compound  space group  system  functional  remark  result
SnCl3  No. 12  -  rVV10  -  lowest optical-branch frequency at the BZ center (negative for an imaginary mode) 30.25 cm^-1
Bi3SbS3  No. 11  -  PET-OMAD-S (machine-learned potential)  -  lowest optical-branch frequency at the BZ center (negative for an imaginary mode) 19.84 cm^-1
Y2CoPtB  No. 123  -  r²SCAN  -  lowest optical-branch frequency at the BZ center (negative for an imaginary mode) -34.02 cm^-1
GaAlN2  No. 166  P = 9 GPa  r²SCAN  -  lowest optical-branch frequency at the BZ center (negative for an imaginary mode) 145.0 cm^-1; orientation-averaged phonon thermal conductivity at 300 K 20.18 W/(m·K); κL (⊥ c, 300 K) 23.09 W/(m·K); lattice contribution to the c-axis thermal conductivity at 300 K 14.35 W/(m·K); directionally averaged lattice thermal conductivity at 300 K without isotope scattering 20.38 W/(m·K)
Cu2SiS3  No. 36  biaxially strained by +1.5% in the (010) plane  r²SCAN  -  lowest optical-branch frequency at the BZ center (negative for an imaginary mode) 69.93 cm^-1; mean electronic dielectric constant ε∞ 7.875; direction-averaged n(0) 2.806
Cs2MoF5  No. 123  biaxially strained by -0.75% in the (001) plane  PBEsol  not the ground state  lowest optical-branch frequency at the BZ center (negative for an imaginary mode) 43.47 cm^-1
MgHg2Te3  No. 36  -  CAM-B3LYP  -  lowest optical-branch frequency at the BZ center (negative for an imaginary mode) 26.41 cm^-1
Pb5Sn3Se8  No. 166  using the Cd5Sn3Se8 cell parameters  PET-OMat-S (machine-learned potential)  -  lowest optical-branch frequency at the BZ center (negative for an imaginary mode) 33.38 cm^-1
AgZn2GaTe4  No. 121  -  MACE-MPA-0 (machine-learned potential)  -  lowest optical-branch frequency at the BZ center (negative for an imaginary mode) 40.36 cm^-1
Mg4NiRh  No. 65  (010) biaxial strain, ε∥ = -3%, ε⊥ = 0  HSE06  -  lowest optical-branch frequency at the BZ center (negative for an imaginary mode) 152.9 cm^-1
In3GaN2As2  No. 8  -  PBEsol  -  lowest optical-branch frequency at the BZ center (negative for an imaginary mode) 42.89 cm^-1
BaZnAl3  I4mm  -  r²SCAN  -  lowest optical-branch frequency at the BZ center (negative for an imaginary mode) 106.1 cm^-1
CdN6  No. 5  uniaxial [100] strain of +1.2%  PBEsol  -  lowest optical-branch frequency at the BZ center (negative for an imaginary mode) 50.09 cm^-1; mean electronic dielectric constant ε∞ 3.463; direction-averaged n(0) 1.861
In2Ga3NAs4  R3m  +1% biaxial strain in the (0001) plane  PBEsol  -  lowest optical-branch frequency at the BZ center (negative for an imaginary mode) 34.84 cm^-1
AgCd2InS4  No. 121  P = 1.5 GPa  PBE0  -  lowest optical-branch frequency at the BZ center (negative for an imaginary mode) 44.61 cm^-1
Co2Fe4Ni3  No. 12  -  EAM (force field)  -  lowest optical-branch frequency at the BZ center (negative for an imaginary mode) 86.86 cm^-1
Ta2Se  No. 129  biaxially strained by +3% in the (001) plane  rVV10  -  lowest optical-branch frequency at the BZ center (negative for an imaginary mode) 44.08 cm^-1
CdBiS2I  No. 12  -  LDA  -  lowest optical-branch frequency at the BZ center (negative for an imaginary mode) 32.57 cm^-1
AgLaCu  P4/nmm  -  PBEsol  -  lowest optical-branch frequency at the BZ center (negative for an imaginary mode) 70.71 cm^-1; basal-plane resistivity due to electron-phonon scattering at 300 K 52.79 micro-ohm cm; phonon resistivity ρph parallel to c at T = 300 K 100.5 micro-ohm cm; electron-phonon interaction constant lambda 1.204; mean free path le of conduction electrons at 300 K 2.223 nm
MgCa2F6  No. 162  -  PBEsol  -  lowest optical-branch frequency at the BZ center (negative for an imaginary mode) -63.75 cm^-1; mean electronic dielectric constant ε∞ 2.184; direction-averaged n(0) 1.478; birefringence (ne − no) -0.045
In4GaP3As2  R3m  +1.5% uniaxial strain along [11-20]  MACE-MPA-0 (machine-learned potential)  -  lowest optical-branch frequency at the BZ center (negative for an imaginary mode) 33.64 cm^-1
Fe2CoPt2Ni  No. 99  -  PET-OMat-S (machine-learned potential)  -  lowest optical-branch frequency at the BZ center (negative for an imaginary mode) 65.31 cm^-1
InGaO3 II  -  shear strain of +2.25% between the [0001] and [11-20] directions  r2SCAN+D4  -  lowest optical-branch frequency at the BZ center (negative for an imaginary mode) 86.94 cm^-1; mean electronic dielectric constant ε∞ 4.074; direction-averaged n(0) 2.018
SrNaN  No. 107  -  WC  -  lowest optical-branch frequency at the BZ center (negative for an imaginary mode) -50.59 cm^-1